DFT results

We ran PET-OMat-S (machine-learned potential) on ZrTi3Si3Ge [Pm, no. 6] and found that its unit cell volume is 128.1 Å³ and its number of formula units Z is 1. When TaMo2S5Se [P3m1, no. 156] is calculated with r²SCAN+D3(BJ), the unit cell volume (9 atoms) is 168.1 Å³. We ran r²SCAN+U on the vanadium fluoride V5F11 [P21/c, no. 14] and found that its unit cell volume is 924.8 Å³ and its number of atoms in the cell is 64. When the tantalum molybdenum carbide Ta3MoC4 [Pmmm, no. 47] is calculated with HSE06 hybrid DFT, the unit cell volume is 86.37 Å³ and the number of formula units Z is 1.